{"formula": "Sc2InN3", "sg": "Pmmn", "case": "(010) surface, 9.1 Å film", "xc": "EV93", "computed band gap [eV]": 1.23}
{"formula": "Zr2N2Po", "sg": "P6_3/mmc, #194", "xc": "HSE06 hybrid DFT", "computed band gap [eV]": 0.00}